We ran r²SCAN on CoRuGa2 (space group Fm-3m) and found that its compression modulus is 187 GPa.
When C26H46O4 (space group P-1) is calculated with r2SCAN+rVV10, the compression modulus is 14 GPa.